Calculations on trigonal HgMgSe3Zn (P3m1) with HSE yield a calculated smallest direct gap of 1.198 eV.
Calculations on monoclinic Al4N3P (Pm) with GGA-PBEsol yield a calculated smallest direct gap of 0.469 eV.